Simulation summary

formula, space group, case, functional, remark, result
K2YNpSe4, P2/m, -, r2SCAN+rVV10, -, conduction-band density-of-states effective mass 0.72 m₀; effective density of states in the conduction band at room temperature 1.5e+19 cm^-3; gap to the next-higher conduction band in the same spin channel 0.00 eV; exchange splitting between the conduction band minima of the two spin channels 0.23 eV; hole effective mass 0.89 m₀; m_dh* 1.7 m₀
Li23Sr6, Fm-3m, -, r²SCAN, -, d_NN(Li–Li) 3.06 Å; nearest-neighbour Li–Sr distance 3.64 Å
InAs/Al0.5625Ga0.4375As0.4375Sb0.5625 interface grown on InP(001), -, -, HSE06 + SOC, -, conduction band discontinuity ΔE_c (positive if higher in Al0.5625Ga0.4375As0.4375Sb0.5625) 1.22 eV; valence band discontinuity ΔE_v (positive if higher in InAs) -0.0869 eV; calculated bandgap of InAs 0.319 eV; calculated bandgap of Al0.5625Ga0.4375As0.4375Sb0.5625 1.45 eV
PdPoCl2, P21/m, -, r2SCAN+rVV10, -, volume 24.1 Å³ per atom
CaO, -, "(110) biaxial strain, ε = -1%", rigid-ion Morse (force field), -, lowest optical phonon frequency at Γ (imaginary shown as negative) 388.2 cm-1
Mg(NO3)2·2H2O, P21/c, holes in the valence band, r2SCAN + SOC, "The holes are so heavy that they may hop rather than move in bands, which the calculation assumes", Seebeck coefficient at 600 K and a carrier concentration of 1e+18 cm⁻³ 851 μV K⁻¹; Seebeck coefficient at 600 K and a carrier concentration of 1e+19 cm⁻³ 652 μV K⁻¹; Seebeck coefficient at 600 K and a carrier concentration of 1e+20 cm⁻³ 454 μV K⁻¹; Seebeck coefficient at 600 K and a carrier concentration of 1e+21 cm⁻³ 254 μV K⁻¹
anosovite-type Ta3N5, -, -, r²SCAN, -, α_V/3 at 100 K 1.9 ppm/°C; α_V/3 at 200 K 3.2 ppm/°C; α_V/3 at room temperature 4.1 ppm/°C; α_V/3 at 400 K 4.6 ppm/°C; α_V/3 at 500 K 4.9 ppm/°C; α_V/3 at 700 K 5.3 ppm/°C
KCu2F8, I422, -, r²SCAN, -, saturation magnetisation μ_0M_s 0.067 T; Fermi-level spin polarization -100 %
ordered Mg0.75Zn0.25V2O4, C2, -, r2SCAN+U, -, average on-site IFC (Mg) 196 N/m; average on-site IFC (Zn) 168 N/m; average on-site IFC (V) 309 N/m; average on-site IFC (O) 220 N/m
Pd4Au3In, I4/mmm, -, PBEsol + SOC, -, plasma frequency ω_p 4.0 eV; Fermi velocity v_F (rms) 0.72 ×10⁶ m/s; ħω_ln 11 meV; root-mean-square phonon energy ħω_2 weighted by electron–phonon coupling 14 meV; λ⟨(ħω)²⟩ 14 meV²; median phonon energy weighted by α²F(ω)/ω 12 meV
KMnS2, Pnma, -, r2SCANh, -, calculated band gap E_g 1.80 eV
Sr10PbBi4HfO24, P-1, -, r²SCAN, -, shear modulus G 58 GPa; modulus of elasticity in tension 149 GPa